First-principles data

Q: What does r2SCAN meta-GGA give for tetragonal Li2HgSnTe4 [I-4, tetragonal] (temperature: 300, carriers: electrons, doping: 19)?
A: The μ_e (AMSET, 300 K, second-best axis) is 30 cm²/Vs, the electron conductivity σ_n at 300 K (10¹⁹ electrons/cm³, AMSET) is 80 S/cm and the deformation potential constant E_1 for electrons is 1.1 eV.